First-principles data

Within r2SCAN+rVV10 with HSE06 band edges, SnS on PtS2 is found to have a conduction band offset (top layer relative to the bottom layer) of 0.923 eV.
Within r2SCAN meta-GGA, the (100) surface of monoclinic Ba₂V₃O₉ [P2₁] (top layer O (out of 3 O), then 2 O (out of 3 O) and V, from the bulk band edges) is found to have a surface electron affinity (EA) of 5.27 eV.
tetragonal Ta₂FeCo₉ [P4/mmm] was studied in r2SCAN meta-GGA, where its Ta spin moment magnitude (with SOC) equals 0.26 μ_B, its Fe spin moment magnitude (with SOC) equals 3.01 μ_B and its spin contribution to the total magnetic moment with SOC equals 12.42 μB per formula unit.
CuF3 [R-3c] (-2.4% biaxial strain in the (10-10) plane) was studied in r2SCAN meta-GGA, where its lattice parameter c equals 12.62 angstrom, its crystal density equals 4.368 g/cm^3, its mean nearest-neighbour distance equals 1.845 angstrom, its distance from fluorine to the closest atom in its first coordination shell equals 1.836 angstrom, its d_max from F to its first coordination shell equals 1.885 angstrom and its (101̄0) out-of-plane strain equals 1.564 %.